{"compound": "RuCaO4", "space_group": "Pbcn", "method": "DFT (r2SCAN)", "antiferromagnetic ordering temperature [K]": 43, "T_MF [K]": 84, "Curie–Weiss temperature [K]": -145, "spin-wave bandwidth [meV]": 28, "largest spin-wave velocity [km/s]": 13, "min. magnon speed [km/s]": 2.5}
{"compound": "AlGaCoFe", "space_group": "I-4m2", "method": "DFT (r2SCAN)", "antiferromagnetic ordering temperature [K]": 640, "T_MF [K]": 788, "Curie–Weiss temperature [K]": -192, "spin-wave bandwidth [meV]": 441, "largest spin-wave velocity [km/s]": 110}